First-principles data

According to DFT (r2SCAN), Sn6GeSi5 (P3m1) (+1.5% biaxial strain in the (11-20) plane) has an ε_⊥ (normal to the (11-20) plane) of -1.115 %.
According to hybrid DFT (HSE06), Cs2ScSe4Y (P-3m1) (+1.2% (11-20) biaxial strain) has an ε_⊥ (normal to the (11-20) plane) of -0.746 %.